Calculated properties

| Formula | Symmetry | Functional | Elastic constant (C11) [GPa] | Elastic constant (C12) [GPa] | Elastic constant (C13) [GPa] | Elastic constant (C33) [GPa] | Elastic constant (C44) [GPa] | Elastic constant (C15) [GPa] |
|---|---|---|---|---|---|---|---|---|
| trigonal Sc10Ge6C | P-31m | DFT (r2SCAN) | 219 | 52.0 | 40.1 | 142 | 65.2 | 1.2 |